DFT results

At the HSE level, PtTa₂Te₆ (C2/m, No. 12) shows a computed electronic band gap Eg with SOC included of 0.00 eV.